First-principles data

## Cr5MnIr6 (space group Immm)
r2SCAN results
resistivity times mean free path along worst axis: 10.7 ×10⁻¹⁶ Ω m²